Calculated properties

Q: What does r2SCAN+U+rVV10 give for Li₂Mn₂Si₂O₇ [Ama2, orthorhombic]?
A: The maximum local magnetic moment is 3.99 μB, the saturation magnetisation μ_0M_s is 0.00 T and the E(lowest non-FM order) − E(FM) is -18 meV per magnetic atom.